Calculated properties

VNi2Zn (P4/mmm)
functional: DFT (r2SCAN)
cell volume V (Z = 1): 46.32 Å³
volume per atom: 11.58 Å³

Pt4Sn (Imma)
functional: DFT (r2SCAN)
cell volume V (Z = 4): 330.8 Å³
volume per atom: 16.54 Å³

Fe₇Ti₅O₁₈ (P1, triclinic)
functional: r2SCAN+U
cell volume V: 315.9 Å³
number of atoms in the cell: 30

1T-rhodium ditelluride
functional: DFT-PBE
cell volume V (3 atoms): 74.39 Å³
volume per atom: 24.80 Å³

beta-lead fluoride
functional: RPBE
cell volume V: 220.0 Å³
number of atoms in the cell: 12

CaZnGe2 (R-3m)
functional: DFT (LDA)
cell volume V (hexagonal axes): 234.6 Å³
number of formula units Z: 3

YMn₃Nb₃Ge₆ (P6mm, hexagonal)
functional: DFT (r2SCAN)
remark: doubtful
cell volume V: 226.6 Å³
number of atoms in the cell: 13
volume per atom: 17.43 Å³

FeP₄O₁₂ (C2/c, monoclinic)
functional: r2SCAN+U
cell volume V (68 atoms): 898.3 Å³
volume per atom: 13.21 Å³

VBiO₃ (Pm3̄m, cubic)
functional: SCAN
remark: not the ground state
cell volume V (5 atoms): 58.28 Å³

calcium molybdate (P4/nbm, tetragonal)
functional: vdW-DF3-opt2
cell volume V: 152.8 Å³
number of formula units Z: 2

BaMgGa₂Al₂ (P3̄m1, trigonal)
functional: DFT (r2SCAN)
cell volume V: 139.1 Å³
number of formula units Z: 1

Zr₂TiPd₃Zn₆ (Imm2, orthorhombic)
functional: r2SCAN+D3(BJ)
cell volume V: 365.9 Å³
number of formula units Z: 2

ZrIn3 (I4/mmm)
functional: r2SCAN+rVV10
cell volume V (Z = 2): 176.6 Å³
volume per atom: 22.07 Å³

Ni₂AgIn₄ (R3̄m, rhombohedral)
functional: DFT (r2SCAN)
cell volume V (hexagonal axes, 21 atoms): 418.0 Å³

InSb₄S₇ (P3̄m1, trigonal)
functional: rev-vdW-DF2
cell volume V (12 atoms): 287.9 Å³
volume per atom: 23.99 Å³

YSb₂O₄Cl (P4/mmm, tetragonal)
functional: DFT (r2SCAN)
cell volume V: 125.1 Å³
number of atoms in the cell: 8

Mg2Pd3Zn (P4/mmm)
functional: DFT (r2SCAN)
cell volume V (Z = 1): 90.51 Å³

Cu₄ZnCdSn₂S₈ (C2, monoclinic)
functional: hybrid DFT (HSE06)
cell volume V: 667.5 Å³
number of formula units Z: 2

RhAuZn2 (I4/mmm)
functional: DFT (r2SCAN)
cell volume V (8 atoms): 114.2 Å³

Y3AuAl5 (P-62m)
functional: DFT (r2SCAN)
cell volume V (Z = 1): 187.7 Å³
volume per atom: 20.86 Å³

Sc₅Al₃N₈ (P3m1, trigonal)
functional: PET-MAD-S 1.6 (machine-learned potential)
cell volume V: 205.4 Å³
number of formula units Z: 1

BaNiCu₂ (R3̄m, rhombohedral)
functional: r2SCAN+rVV10
cell volume V (hexagonal axes, 12 atoms): 242.5 Å³
volume per atom: 20.21 Å³

GdScO3 (Pnma)
functional: r2SCANh
cell volume V: 249.2 Å³
number of atoms in the cell: 20

Ca₂Co₂N₃ (C2/m, monoclinic)
functional: DFT-PBEsol
cell volume V (14 atoms): 170.3 Å³

SrCo2(AsO4)2 (I41cd)
functional: r2SCAN+U
cell volume V: 1255 Å³
number of formula units Z: 8

Pb₂CaFeO₄ (Pmmm, orthorhombic)
functional: MACE-MPA-0 (machine-learned potential)
cell volume V (8 atoms): 131.2 Å³

molybdenum sesquisulfide (P2₁/m, monoclinic)
functional: DFT (r2SCAN)
cell volume V (Z = 2): 167.0 Å³

Ca₂NiCoN₂ (P4₂/mnm, tetragonal)
functional: DFT (r2SCAN)
cell volume V (12 atoms): 176.4 Å³

SrPbCl₄ (I4₁/amd, tetragonal)
functional: r2SCAN+rVV10
cell volume V: 672.2 Å³
number of atoms in the cell: 24

MgAg₈ (I4/mmm, tetragonal)
functional: DFT (r2SCAN)
cell volume V: 312.3 Å³
number of formula units Z: 2

W2Al2SO7 (Imm2)
functional: DFT (r2SCAN)
cell volume V (Z = 2): 268.8 Å³

V₄Fe₄Ir₅ (I4/m, tetragonal)
functional: SevenNet-l3i5 (machine-learned potential)
cell volume V: 338.1 Å³
number of formula units Z: 2